DFT results

With r2SCAN+U+rVV10, we obtain for Na$_{6}$Mn$_{3}$Cl$_{14}$ (space group #143) a hole mass (in the ab plane) of 49 m_e and a hole mass (along c) of 6.4 m_e.
With GFN1-xTB (tight binding), we obtain for SnPt$_{3}$S$_{4}$Se$_{4}$ (space group #156) (under 0.5 GPa) a density of states within about 0.4 eV of the Fermi level of 0.456 states/eV per atom.
Calculations on SrZrGe$_{2}$O$_{7}$ (space group #5) with r2SCAN yield an electron Frohlich coupling of 2.38, an electron polaron binding of 147 meV, an electron polaron mass of 0.80 m_e, a hole Frohlich coupling of 5.97 and a mean longitudinal polar phonon of 60 meV.
With HSE06+SOC, we obtain for BaZnPF (space group #129) a undoped Seebeck coefficient with scattering by density of states (600 K) of -963 μV/K and a undoped Seebeck coefficient with scattering by density of states (900 K) of -653 μV/K.
With r2SCAN, we obtain for La2Cr2O3Se2 (space group I4/mmm) (on the lattice of La2Cr2O3S2) a lowest optical phonon at the zone centre (negative if imaginary) of 73.49 cm⁻¹.
With r2SCAN, we obtain for Y2Cr3Sn5 (space group P4/mmm) (remark: the magnetic order is undecided) a net magnetic moment of 0.49 μB per atom.
Calculations on LaTiRh$_{2}$Al (space group #119) with r2SCAN yield a permittivity at 633 nm (ε1) of 5.1 and a permittivity at 633 nm (ε2) of 20.
Calculations on CuSiAsS (space group #160) (T/K = 600) with r2SCAN yield a lattice thermal conductivity of 6.3 W/(m K), an isotopically pure lattice thermal conductivity of 6.3 W/(m K), a lattice thermal conductivity in 100 nm grains of 3.6 W/(m K), a lattice thermal diffusivity of 3.0 mm²/s, an isochoric heat capacity of 2.10 MJ/(m³ K) and a heat capacity weighted anharmonic linewidth percent of frequency of 3.2.
Calculations on carbon disulphide (space group #62) (under 1.5 GPa) with PBEsol+D3(BJ) yield a lowest optical phonon at the zone centre (negative if imaginary) of 34.46 cm⁻¹.
With LDA, we obtain for CsLiTeCl$_{6}$ (space group #149) (under 2 GPa) a computed band gap of 2.87 eV.
With r2SCAN, we obtain for cubic dimagnesium germanide a volume of 21.5 Å³ per atom.
Calculations on C$_{8}$H$_{16}$Br$_{2}$CuN$_{8}$O$_{2}$ (space group #14) with r2SCAN+rVV10 yield an energy above hull of 323 meV/atom, a cohesive energy of 4.18 eV/atom and a density of 2.09 g/cm³.
With r2SCAN, we obtain for BaCrSe2F (space group P21/m) (at 300 K) a cubic forces at classical thermal displacements percent of harmonic of 19, a four phonon percent of heat carrying phonons scattering of 10 and a tunnelling percent of conductivity of 4.
Calculations on MgTi4SnC2 (space group P-6m2) with r2SCAN yield a mean Bader charge (Mg) of 1.01 e, a mean Bader charge (Ti) of 1.05 e and a mean Bader charge (Sn) of -0.87 e.
With r2SCAN, we obtain for beryllium diffusing interstitially in tungsten(IV) selenide (space group #194) (bulk 2H, q=+2) a migration barrier (within the (0 0 1) plane) of 0.79 eV and a upper bound on the migration barrier (in all three dimensions) of 2.74 eV.
With r2SCAN+rVV10, we obtain for BaGeS3 (space group P21/c) a mean electron effective mass of 0.96 electron masses.
With r2SCAN, we obtain for Li2Y2NpS6 (space group C2/m) an energy above hull of 28 meV/atom, a cohesive energy of 5.07 eV/atom, a density of 4.14 g/cm³ and a formation energy with spin-orbit coupling of -2.028 eV/atom.
With MEAM (force field), we obtain for Co$_{3}$Ni$_{4}$ (space group #139) a lowest optical phonon at the zone centre (negative if imaginary) of 93.07 cm⁻¹.
Calculations on LaRuGa (space group #12) with r2SCAN yield a plasma frequency of 3.14 eV, a rms Fermi velocity of 3.61 ×10⁵ m/s, a resistivity times mean free path of 19.4 ×10⁻¹⁶ Ω m², a lowest plasma frequency of 2.44 eV, a highest plasma frequency of 3.73 eV and a resistivity times mean free path along best axis of 15.2 ×10⁻¹⁶ Ω m².
Calculations on TlV in contact with amorphous HfO$_{2}$ with r2SCAN with HSE06 band edges (remark: a learned potential made the glass; doubtful) yield a hole barrier of 3.949 eV.
Calculations on BaAg$_{2}$InSn (space group #44) with r2SCAN yield a reflectance (450 nm) of 52 %, a reflectance (550 nm) of 61 %, a reflectance (633 nm) of 50 % and a reflectance (650 nm) of 48 %.
Calculations on Y2MnPt3Al4 (space group P-4m2) with r2SCAN yield a resistivity times mean free path along worst axis of 47.3 ×10⁻¹⁶ Ω m².
Calculations on Rb$_{2}$MgU$_{2}$S$_{6}$ (space group #12) with r2SCAN+rVV10 yield a net magnetic moment of 0.36 μB per atom.
Calculations on BaMg2Zn3 (space group Cmcm) with r2SCAN (remark: elastically unstable) yield an elastic constant (C11) of 58.8 GPa, an elastic constant (C12) of 38.4 GPa, an elastic constant (C13) of 20.5 GPa, an elastic constant (C22) of 42.5 GPa, an elastic constant (C23) of 31.0 GPa and an elastic constant (C33) of 56.4 GPa.